Crystal & Symmetry & Case & Functional & Result \\
\hline
AgInS2 & #33 & H(i), Δμ at the growth limit of lowest defect ΔHf & r2SCAN with HSE06 band edges & formation energy with Fermi level in mid gap 0.98 eV \\
MnPt6Zr & #123 & - & r²SCAN & bulk modulus 231 GPa \\
AlLiP2S6 & #15 & - & r2SCAN+rVV10 & isochoric specific heat at 298 K 0.720 J/(g K) \\
La3Ni4Si4 (1 0 0) surface & #71 & La3Ni4Si4-terminated, with La3Ni4Si4 beneath & r²SCAN & outer atoms move out from slab middle (La) -0.02 Å \\